FeVSbO<sub>6</sub> (P4<sub>2</sub>nm) | spin-polarised G0W0 from r2SCAN (with r2SCAN+U's spin-orbit coupling added) | splitting of the conduction edge between the spins by G0W0 from r2SCAN with spin-orbit coupling 0.00 eV | band gap by G0W0 from r2SCAN with spin-orbit coupling 1.64 eV | margin from the conduction edge up to the lowest empty d level by G0W0 from r2SCAN with spin-orbit coupling 0.00 eV